Calculated properties

[r2SCAN] Tb₂S₃ (space group #62): bulk over shear modulus = 1.87, longitudinal sound speed = 4.82 km/s, transverse sound speed = 2.69 km/s, mean sound speed = 2.99 km/s, Debye temperature = 319 K, minimum lattice thermal conductivity = 0.73 W/(m K)
[r2SCAN] AlZn₅Ti₂ (space group #55) (remark: metallic, and in good metals electrons carry most of the heat): bulk over shear modulus = 1.63, longitudinal sound speed = 5.73 km/s, transverse sound speed = 3.33 km/s, mean sound speed = 3.69 km/s, Debye temperature = 449 K, minimum lattice thermal conductivity = 1.2 W/(m K)